Calculations on Cu$_{2}$InTe$_{3}$ (space group Cc) with r2SCAN+rVV10 yield a formation energy relative to the convex hull of 2 meV/atom, an E$_{coh}$ of 3.31 eV per atom, a D(E$_{F}$) of 0.41 per eV per atom, an unenhanced Sommerfeld coefficient γ of 5.76 mJ/(mol K²), a calculated density of 6.21 g/cc and a formation enthalpy with spin-orbit coupling of -0.239 eV per atom.
Calculations on LaAuH (space group P4/nmm) with DFT-r2SCAN yield a formation energy relative to the convex hull of 0.0 meV/atom, an E$_{coh}$ of 4.04 eV per atom, a D(E$_{F}$) of 0.50 per eV per atom, an unenhanced Sommerfeld coefficient γ of 3.54 mJ/(mol K²), a calculated density of 9.61 g/cc and a formation enthalpy with spin-orbit coupling of -0.810 eV per atom.
Calculations on Ca$_{5}$YGa$_{6}$ (space group Immm) with DFT-r2SCAN yield a formation energy relative to the convex hull of 62 meV/atom, an E$_{coh}$ of 3.14 eV per atom, a D(E$_{F}$) of 0.45 per eV per atom, an unenhanced Sommerfeld coefficient γ of 12.7 mJ/(mol K²) and a calculated density of 4.09 g/cc.
With r2SCAN+U, we obtain for CaLaBiFeO$_{6}$ (space group Pc) a formation energy relative to the convex hull of 85 meV/atom, a D(E$_{F}$) of 0.07 per eV per atom, an unenhanced Sommerfeld coefficient γ of 1.5 mJ/(mol K²), a calculated density of 6.69 g/cc and a formation enthalpy with spin-orbit coupling of -2.344 eV per atom.
When RbOs2O6 (Fd-3m) is measured, the Sommerfeld coefficient is 39.96 mJ/(mol K²) (β-pyrochlore, approximate). Calculations on RbOs$_{2}$O$_{6}$ β-pyrochlore with DFT-r2SCAN yield a formation energy relative to the convex hull of 0.0 meV/atom, an E$_{coh}$ of 5.12 eV per atom, a D(E$_{F}$) of 0.25 per eV per atom, an unenhanced Sommerfeld coefficient γ of 5.40 mJ/(mol K²), a calculated density of 7.22 g/cc and a formation enthalpy with spin-orbit coupling of -1.347 eV per atom.
With DFT-r2SCAN, we obtain for SrCu$_{4}$Al$_{6}$ (space group P$\bar{6}$m2) a formation energy relative to the convex hull of 38 meV/atom, an E$_{coh}$ of 3.83 eV per atom, a D(E$_{F}$) of 0.24 per eV per atom, an unenhanced Sommerfeld coefficient γ of 6.3 mJ/(mol K²) and a calculated density of 4.76 g/cc.
With DFT-r2SCAN, we obtain for LaYTi (space group P4/nmm) a formation energy relative to the convex hull of 96 meV/atom, an E$_{coh}$ of 4.15 eV per atom, a D(E$_{F}$) of 1.05 per eV per atom, an unenhanced Sommerfeld coefficient γ of 7.44 mJ/(mol K²) and a calculated density of 5.20 g/cc.
Calculations on Ba$_{4}$GeBi$_{4}$ (space group P4$_{2}$/nmc) with r2SCAN+rVV10 yield a formation energy relative to the convex hull of 59 meV/atom, an E$_{coh}$ of 3.50 eV per atom, a D(E$_{F}$) of 0.13 per eV per atom, an unenhanced Sommerfeld coefficient γ of 2.79 mJ/(mol K²), a calculated density of 6.52 g/cc and a formation enthalpy with spin-orbit coupling of -0.938 eV per atom.
With DFT-r2SCAN, we obtain for La4IrPt (space group C2/c) a formation energy relative to the convex hull of 45 meV/atom, an E$_{coh}$ of 5.51 eV per atom, a D(E$_{F}$) of 1.00 per eV per atom, an unenhanced Sommerfeld coefficient γ of 14.22 mJ/(mol K²), a calculated density of 8.15 g/cc and a formation enthalpy with spin-orbit coupling of -0.738 eV per atom.
Calculations on ZrPd$_{6}$Al$_{5}$ (space group Cmmm) with DFT-r2SCAN yield a formation energy relative to the convex hull of 69 meV/atom, an E$_{coh}$ of 4.85 eV per atom, a D(E$_{F}$) of 0.35 per eV per atom, an unenhanced Sommerfeld coefficient γ of 9.8 mJ/(mol K²) and a calculated density of 7.95 g/cc.
Calculations on Ni$_{2}$CrSe$_{3}$ (space group P2$_{1}$/m) with r2SCAN+rVV10 yield a formation energy relative to the convex hull of 100 meV/atom, an E$_{coh}$ of 4.04 eV per atom, a D(E$_{F}$) of 0.35 per eV per atom, an unenhanced Sommerfeld coefficient γ of 4.98 mJ/(mol K²) and a calculated density of 6.07 g/cc.
Calculations on LaPtCuAl2 (space group P4/nmm) with DFT-r2SCAN yield a formation energy relative to the convex hull of 22 meV/atom, an E$_{coh}$ of 4.96 eV per atom, a D(E$_{F}$) of 0.72 per eV per atom, an unenhanced Sommerfeld coefficient γ of 8.55 mJ/(mol K²), a calculated density of 7.81 g/cc and a formation enthalpy with spin-orbit coupling of -0.825 eV per atom.